Y-Mn-Al compound YMn4Al8 in I4/mmm by r²SCAN → cell volume V (Z = 2) 402.2 Å³
VO in F-43m by MACE-MPA-0 (machine-learned potential) (remark: not the ground state) → cell volume V (8 atoms) 99.46 Å³, volume per atom 12.43 Å³
Na<sub>3</sub>HI<sub>2</sub> in P4/mmm by PET-OMat-S+D3(BJ) (machine-learned potential) → cell volume V (Z = 1) 184.3 Å³
InPS3 in C2/m by rVV10 → cell volume V (20 atoms) 449.8 Å³, volume per atom 22.49 Å³
Fe<sub>3</sub>Al<sub>3</sub>Se<sub>4</sub>O<sub>4</sub> in R3m by GGA-PBE → cell volume V (hexagonal axes, 42 atoms) 608.4 Å³, volume per atom 14.49 Å³
wurtzite-stannite Cu<sub>2</sub>MgSiS<sub>4</sub> by r2SCANh → cell volume V (Z = 2) 298.7 Å³
GeSi<sub>7</sub>C<sub>8</sub> in P3m1 by GGA-PBE → cell volume V (16 atoms) 171.2 Å³, volume per atom 10.70 Å³
Pb<sub>4</sub>SSe<sub>3</sub> in Pmm2 by rev-vdW-DF2 → cell volume V (8 atoms) 229.4 Å³, volume per atom 28.67 Å³
LaNdRhIrO<sub>6</sub> in R3 by r²SCAN → cell volume V (hexagonal axes) 369.3 Å³, number of formula units Z 3, volume per atom 12.31 Å³
HfSiC<sub>2</sub> in Cm by r2SCAN+rVV10 → cell volume V 408.8 Å³, number of formula units Z 8, volume per atom 12.78 Å³
nickeline (NiAs) in P6<sub>3</sub>/mmc by MACE-MPA-0 (machine-learned potential) → cell volume V (4 atoms) 58.47 Å³
Au7Pt2 in P-31m by SevenNet-l3i5 (machine-learned potential) → cell volume V 156.6 Å³, number of formula units Z 1